{"formula": "amorphous GeSbS (atomic ratio Ge:Sb:S = 30:21:49)", "xc": "r²SCAN+rVV10", "remark": "a learned potential made the glass", "phonon heat capacity C_v(100 K) in the harmonic approximation [kJ/(kg K)]": 0.236, "phonon heat capacity C_v(150 K) in the harmonic approximation [kJ/(kg K)]": 0.297, "phonon heat capacity C_v(200 K) in the harmonic approximation [kJ/(kg K)]": 0.332, "phonon heat capacity C_v(250 K) in the harmonic approximation [kJ/(kg K)]": 0.351, "phonon heat capacity C_v(300 K) in the harmonic approximation [kJ/(kg K)]": 0.363, "phonon heat capacity C_v(400 K) in the harmonic approximation [kJ/(kg K)]": 0.377}
{"formula": "amorphous GeSeS (atomic ratio Ge:Se:S = 24:60:16)", "xc": "r²SCAN+rVV10", "remark": "a learned potential made the glass", "phonon heat capacity C_v(500 K) in the harmonic approximation [kJ/(kg K)]": 0.347, "phonon heat capacity C_v(600 K) in the harmonic approximation [kJ/(kg K)]": 0.350}
{"formula": "amorphous InAsSe (atomic ratio In:As:Se = 6:34:60)", "xc": "r²SCAN+rVV10", "remark": "a learned potential made the glass", "phonon heat capacity C_v(100 K) in the harmonic approximation [kJ/(kg K)]": 0.222, "phonon heat capacity C_v(150 K) in the harmonic approximation [kJ/(kg K)]": 0.263, "phonon heat capacity C_v(200 K) in the harmonic approximation [kJ/(kg K)]": 0.282, "phonon heat capacity C_v(250 K) in the harmonic approximation [kJ/(kg K)]": 0.292, "phonon heat capacity C_v(300 K) in the harmonic approximation [kJ/(kg K)]": 0.298, "phonon heat capacity C_v(400 K) in the harmonic approximation [kJ/(kg K)]": 0.304}
{"formula": "Sb21Si18S61 glass", "xc": "r²SCAN+rVV10", "remark": "a learned potential made the glass", "phonon heat capacity C_v(100 K) in the harmonic approximation [kJ/(kg K)]": 0.253, "phonon heat capacity C_v(150 K) in the harmonic approximation [kJ/(kg K)]": 0.327, "phonon heat capacity C_v(200 K) in the harmonic approximation [kJ/(kg K)]": 0.376, "phonon heat capacity C_v(250 K) in the harmonic approximation [kJ/(kg K)]": 0.409, "phonon heat capacity C_v(300 K) in the harmonic approximation [kJ/(kg K)]": 0.431, "phonon heat capacity C_v(400 K) in the harmonic approximation [kJ/(kg K)]": 0.456}
{"formula": "amorphous SiC0.493 (density 2.599 g/cm³)", "xc": "r²SCAN+rVV10", "remark": "a learned potential made the glass", "phonon heat capacity C_v(100 K) in the harmonic approximation [kJ/(kg K)]": 0.217, "phonon heat capacity C_v(150 K) in the harmonic approximation [kJ/(kg K)]": 0.393, "phonon heat capacity C_v(200 K) in the harmonic approximation [kJ/(kg K)]": 0.541, "phonon heat capacity C_v(250 K) in the harmonic approximation [kJ/(kg K)]": 0.657, "phonon heat capacity C_v(300 K) in the harmonic approximation [kJ/(kg K)]": 0.746, "phonon heat capacity C_v(400 K) in the harmonic approximation [kJ/(kg K)]": 0.864}
{"formula": "amorphous GeSeS (atomic ratio Ge:Se:S = 28:37:35)", "xc": "r²SCAN+rVV10", "remark": "a learned potential made the glass", "phonon heat capacity C_v(100 K) in the harmonic approximation [kJ/(kg K)]": 0.239, "phonon heat capacity C_v(150 K) in the harmonic approximation [kJ/(kg K)]": 0.301, "phonon heat capacity C_v(200 K) in the harmonic approximation [kJ/(kg K)]": 0.338, "phonon heat capacity C_v(250 K) in the harmonic approximation [kJ/(kg K)]": 0.360, "phonon heat capacity C_v(300 K) in the harmonic approximation [kJ/(kg K)]": 0.374, "phonon heat capacity C_v(400 K) in the harmonic approximation [kJ/(kg K)]": 0.389}
{"formula": "amorphous Sn–Si–Zn–O (22.5 at.% Sn, 9.2 at.% Si, 2.4 at.% Zn and 65.9 at.% O)", "xc": "r²SCAN+rVV10", "remark": "a learned potential made the glass", "phonon heat capacity C_v(100 K) in the harmonic approximation [kJ/(kg K)]": 0.175, "phonon heat capacity C_v(150 K) in the harmonic approximation [kJ/(kg K)]": 0.262, "phonon heat capacity C_v(200 K) in the harmonic approximation [kJ/(kg K)]": 0.331, "phonon heat capacity C_v(250 K) in the harmonic approximation [kJ/(kg K)]": 0.385, "phonon heat capacity C_v(300 K) in the harmonic approximation [kJ/(kg K)]": 0.427, "phonon heat capacity C_v(400 K) in the harmonic approximation [kJ/(kg K)]": 0.484}
{"formula": "amorphous Si73Ca16Al11 oxide", "xc": "r²SCAN+rVV10", "remark": "a learned potential made the glass", "phonon heat capacity C_v(500 K) in the harmonic approximation [kJ/(kg K)]": 0.951, "phonon heat capacity C_v(600 K) in the harmonic approximation [kJ/(kg K)]": 1.01}
{"formula": "amorphous FeCoNbSi (atomic ratio Fe:Co:Nb:Si = 44:37:12:7)", "xc": "DFT-r2SCAN", "remark": "a learned potential made the glass; some cells are partly ordered", "phonon heat capacity C_v(100 K) in the harmonic approximation [kJ/(kg K)]": 0.227, "phonon heat capacity C_v(150 K) in the harmonic approximation [kJ/(kg K)]": 0.307, "phonon heat capacity C_v(200 K) in the harmonic approximation [kJ/(kg K)]": 0.348, "phonon heat capacity C_v(250 K) in the harmonic approximation [kJ/(kg K)]": 0.371, "phonon heat capacity C_v(300 K) in the harmonic approximation [kJ/(kg K)]": 0.384, "phonon heat capacity C_v(400 K) in the harmonic approximation [kJ/(kg K)]": 0.399}
{"formula": "amorphous Si92Sr8 oxide", "xc": "r²SCAN+rVV10", "remark": "a learned potential made the glass", "phonon heat capacity C_v(500 K) in the harmonic approximation [kJ/(kg K)]": 0.904, "phonon heat capacity C_v(600 K) in the harmonic approximation [kJ/(kg K)]": 0.963}
{"formula": "amorphous B55C45 at 1.719 g/cm³", "xc": "r²SCAN+rVV10", "remark": "a learned potential made the glass", "phonon heat capacity C_v(500 K) in the harmonic approximation [kJ/(kg K)]": 1.55, "phonon heat capacity C_v(600 K) in the harmonic approximation [kJ/(kg K)]": 1.70}
{"formula": "amorphous Zr–Al–Hf–Y–O (16.8 at.% Zr, 11.1 at.% Al, 3.9 at.% Hf, 3.9 at.% Y and 64.2 at.% O)", "xc": "r²SCAN+rVV10", "remark": "a learned potential made the glass", "phonon heat capacity C_v(100 K) in the harmonic approximation [kJ/(kg K)]": 0.171, "phonon heat capacity C_v(150 K) in the harmonic approximation [kJ/(kg K)]": 0.274, "phonon heat capacity C_v(200 K) in the harmonic approximation [kJ/(kg K)]": 0.356, "phonon heat capacity C_v(250 K) in the harmonic approximation [kJ/(kg K)]": 0.419, "phonon heat capacity C_v(300 K) in the harmonic approximation [kJ/(kg K)]": 0.466, "phonon heat capacity C_v(400 K) in the harmonic approximation [kJ/(kg K)]": 0.526}
{"formula": "amorphous As41Ge18Te41", "xc": "r²SCAN+rVV10", "remark": "a learned potential made the glass", "phonon heat capacity C_v(500 K) in the harmonic approximation [kJ/(kg K)]": 0.256, "phonon heat capacity C_v(600 K) in the harmonic approximation [kJ/(kg K)]": 0.257}
{"formula": "amorphous In–Al–Sn–O (19.1 at.% In, 10.3 at.% Al, 8.8 at.% Sn and 61.8 at.% O)", "xc": "r²SCAN+rVV10", "remark": "a learned potential made the glass", "phonon heat capacity C_v(100 K) in the harmonic approximation [kJ/(kg K)]": 0.169, "phonon heat capacity C_v(150 K) in the harmonic approximation [kJ/(kg K)]": 0.254, "phonon heat capacity C_v(200 K) in the harmonic approximation [kJ/(kg K)]": 0.322, "phonon heat capacity C_v(250 K) in the harmonic approximation [kJ/(kg K)]": 0.373, "phonon heat capacity C_v(300 K) in the harmonic approximation [kJ/(kg K)]": 0.412, "phonon heat capacity C_v(400 K) in the harmonic approximation [kJ/(kg K)]": 0.462}
{"formula": "amorphous Si–Ca–O–N (22.5 at.% Si, 21.6 at.% Ca, 34.1 at.% O and 21.8 at.% N)", "xc": "r²SCAN+rVV10", "remark": "a learned potential made the glass", "phonon heat capacity C_v(100 K) in the harmonic approximation [kJ/(kg K)]": 0.268, "phonon heat capacity C_v(150 K) in the harmonic approximation [kJ/(kg K)]": 0.420, "phonon heat capacity C_v(200 K) in the harmonic approximation [kJ/(kg K)]": 0.541, "phonon heat capacity C_v(250 K) in the harmonic approximation [kJ/(kg K)]": 0.637, "phonon heat capacity C_v(300 K) in the harmonic approximation [kJ/(kg K)]": 0.713, "phonon heat capacity C_v(400 K) in the harmonic approximation [kJ/(kg K)]": 0.821}
{"formula": "amorphous Zn48Sn35Ga17 oxide", "xc": "r²SCAN+rVV10", "remark": "a learned potential made the glass", "phonon heat capacity C_v(500 K) in the harmonic approximation [kJ/(kg K)]": 0.508, "phonon heat capacity C_v(600 K) in the harmonic approximation [kJ/(kg K)]": 0.523}
{"formula": "amorphous Hf50W27Ba23 oxide", "xc": "r²SCAN+rVV10", "remark": "a learned potential made the glass", "phonon heat capacity C_v(500 K) in the harmonic approximation [kJ/(kg K)]": 0.332, "phonon heat capacity C_v(600 K) in the harmonic approximation [kJ/(kg K)]": 0.343}
{"formula": "amorphous AsPTeS (atomic ratio As:P:Te:S = 5:10:50:35)", "xc": "r²SCAN+rVV10", "remark": "a learned potential made the glass", "phonon heat capacity C_v(500 K) in the harmonic approximation [kJ/(kg K)]": 0.295, "phonon heat capacity C_v(600 K) in the harmonic approximation [kJ/(kg K)]": 0.298}
{"formula": "amorphous Nb–Al–Ti–Ge–O (10.9 at.% Nb, 9.6 at.% Al, 6.6 at.% Ti, 6 at.% Ge and 66.9 at.% O)", "xc": "r²SCAN+rVV10", "remark": "a learned potential made the glass", "phonon heat capacity C_v(100 K) in the harmonic approximation [kJ/(kg K)]": 0.212, "phonon heat capacity C_v(150 K) in the harmonic approximation [kJ/(kg K)]": 0.333, "phonon heat capacity C_v(200 K) in the harmonic approximation [kJ/(kg K)]": 0.431, "phonon heat capacity C_v(250 K) in the harmonic approximation [kJ/(kg K)]": 0.508, "phonon heat capacity C_v(300 K) in the harmonic approximation [kJ/(kg K)]": 0.567, "phonon heat capacity C_v(400 K) in the harmonic approximation [kJ/(kg K)]": 0.646}
{"formula": "amorphous SnAsSe (atomic ratio Sn:As:Se = 7:25:68)", "xc": "r²SCAN+rVV10", "remark": "a learned potential made the glass", "phonon heat capacity C_v(100 K) in the harmonic approximation [kJ/(kg K)]": 0.220, "phonon heat capacity C_v(150 K) in the harmonic approximation [kJ/(kg K)]": 0.259, "phonon heat capacity C_v(200 K) in the harmonic approximation [kJ/(kg K)]": 0.278, "phonon heat capacity C_v(250 K) in the harmonic approximation [kJ/(kg K)]": 0.288, "phonon heat capacity C_v(300 K) in the harmonic approximation [kJ/(kg K)]": 0.294, "phonon heat capacity C_v(400 K) in the harmonic approximation [kJ/(kg K)]": 0.301}
{"formula": "amorphous AsSbTeSe (atomic ratio As:Sb:Te:Se = 24:24:29:23)", "xc": "r²SCAN+rVV10", "remark": "a learned potential made the glass", "phonon heat capacity C_v(500 K) in the harmonic approximation [kJ/(kg K)]": 0.241, "phonon heat capacity C_v(600 K) in the harmonic approximation [kJ/(kg K)]": 0.242}
{"formula": "amorphous GeTeS (atomic ratio Ge:Te:S = 20:52:28)", "xc": "r²SCAN+rVV10", "remark": "a learned potential made the glass", "phonon heat capacity C_v(500 K) in the harmonic approximation [kJ/(kg K)]": 0.271, "phonon heat capacity C_v(600 K) in the harmonic approximation [kJ/(kg K)]": 0.273}
{"formula": "amorphous Zn–Sn–Zr–Al–O (11.1 at.% Zn, 10.7 at.% Sn, 8.4 at.% Zr, 8.1 at.% Al and 61.6 at.% O)", "xc": "r²SCAN+rVV10", "remark": "a learned potential made the glass", "phonon heat capacity C_v(500 K) in the harmonic approximation [kJ/(kg K)]": 0.556, "phonon heat capacity C_v(600 K) in the harmonic approximation [kJ/(kg K)]": 0.576}
{"formula": "amorphous Sb36As28Se36", "xc": "r²SCAN+rVV10", "remark": "a learned potential made the glass", "phonon heat capacity C_v(500 K) in the harmonic approximation [kJ/(kg K)]": 0.264, "phonon heat capacity C_v(600 K) in the harmonic approximation [kJ/(kg K)]": 0.265}
{"formula": "amorphous Si–Ba–Al–B–O–N (31.1 at.% Si, 2.2 at.% Ba, 1.9 at.% Al, 1.9 at.% B, 49.1 at.% O and 13.9 at.% N)", "xc": "r²SCAN+rVV10", "remark": "a learned potential made the glass", "phonon heat capacity C_v(100 K) in the harmonic approximation [kJ/(kg K)]": 0.229, "phonon heat capacity C_v(150 K) in the harmonic approximation [kJ/(kg K)]": 0.364, "phonon heat capacity C_v(200 K) in the harmonic approximation [kJ/(kg K)]": 0.480, "phonon heat capacity C_v(250 K) in the harmonic approximation [kJ/(kg K)]": 0.579, "phonon heat capacity C_v(300 K) in the harmonic approximation [kJ/(kg K)]": 0.662, "phonon heat capacity C_v(400 K) in the harmonic approximation [kJ/(kg K)]": 0.790}
{"formula": "amorphous Zr–Hf–Al–O (12.6 at.% Zr, 12.3 at.% Hf, 10.2 at.% Al and 65 at.% O)", "xc": "r²SCAN+rVV10", "remark": "a learned potential made the glass", "phonon heat capacity C_v(500 K) in the harmonic approximation [kJ/(kg K)]": 0.471, "phonon heat capacity C_v(600 K) in the harmonic approximation [kJ/(kg K)]": 0.489}
{"formula": "amorphous Co64Fe26B10", "xc": "DFT-r2SCAN", "remark": "a learned potential made the glass; some cells are partly ordered", "phonon heat capacity C_v(100 K) in the harmonic approximation [kJ/(kg K)]": 0.235, "phonon heat capacity C_v(150 K) in the harmonic approximation [kJ/(kg K)]": 0.323, "phonon heat capacity C_v(200 K) in the harmonic approximation [kJ/(kg K)]": 0.371, "phonon heat capacity C_v(250 K) in the harmonic approximation [kJ/(kg K)]": 0.400, "phonon heat capacity C_v(300 K) in the harmonic approximation [kJ/(kg K)]": 0.417, "phonon heat capacity C_v(400 K) in the harmonic approximation [kJ/(kg K)]": 0.437}
{"formula": "amorphous Ta68B32", "xc": "DFT-r2SCAN", "remark": "a learned potential made the glass", "phonon heat capacity C_v(500 K) in the harmonic approximation [kJ/(kg K)]": 0.184, "phonon heat capacity C_v(600 K) in the harmonic approximation [kJ/(kg K)]": 0.187}
{"formula": "amorphous BN:H (47 at.% B, 41 at.% N and 12 at.% H, density 2.816 g/cm³)", "xc": "r²SCAN+rVV10", "remark": "a learned potential made the glass; the glass is under strong stress", "phonon heat capacity C_v(100 K) in the harmonic approximation [kJ/(kg K)]": 0.108, "phonon heat capacity C_v(150 K) in the harmonic approximation [kJ/(kg K)]": 0.264, "phonon heat capacity C_v(200 K) in the harmonic approximation [kJ/(kg K)]": 0.453, "phonon heat capacity C_v(250 K) in the harmonic approximation [kJ/(kg K)]": 0.650, "phonon heat capacity C_v(300 K) in the harmonic approximation [kJ/(kg K)]": 0.838, "phonon heat capacity C_v(400 K) in the harmonic approximation [kJ/(kg K)]": 1.16}
{"formula": "amorphous As4Te5Se", "xc": "r²SCAN+rVV10", "remark": "a learned potential made the glass", "phonon heat capacity C_v(100 K) in the harmonic approximation [kJ/(kg K)]": 0.190, "phonon heat capacity C_v(150 K) in the harmonic approximation [kJ/(kg K)]": 0.216, "phonon heat capacity C_v(200 K) in the harmonic approximation [kJ/(kg K)]": 0.228, "phonon heat capacity C_v(250 K) in the harmonic approximation [kJ/(kg K)]": 0.234, "phonon heat capacity C_v(300 K) in the harmonic approximation [kJ/(kg K)]": 0.237, "phonon heat capacity C_v(400 K) in the harmonic approximation [kJ/(kg K)]": 0.241}
{"formula": "amorphous Sn–Si–In–O (23.3 at.% Sn, 7.8 at.% Si, 2.7 at.% In and 66.2 at.% O)", "xc": "r²SCAN+rVV10", "remark": "a learned potential made the glass", "phonon heat capacity C_v(100 K) in the harmonic approximation [kJ/(kg K)]": 0.169, "phonon heat capacity C_v(150 K) in the harmonic approximation [kJ/(kg K)]": 0.252, "phonon heat capacity C_v(200 K) in the harmonic approximation [kJ/(kg K)]": 0.319, "phonon heat capacity C_v(250 K) in the harmonic approximation [kJ/(kg K)]": 0.371, "phonon heat capacity C_v(300 K) in the harmonic approximation [kJ/(kg K)]": 0.410, "phonon heat capacity C_v(400 K) in the harmonic approximation [kJ/(kg K)]": 0.464}
{"formula": "amorphous Ta50N30Si20", "xc": "DFT-r2SCAN", "remark": "a learned potential made the glass", "phonon heat capacity C_v(500 K) in the harmonic approximation [kJ/(kg K)]": 0.230, "phonon heat capacity C_v(600 K) in the harmonic approximation [kJ/(kg K)]": 0.235}